Calculations on InGa2Sb2As [P3m1] with PBEsol yield a conventional cell volume (6 atoms) of 171.6 Å³.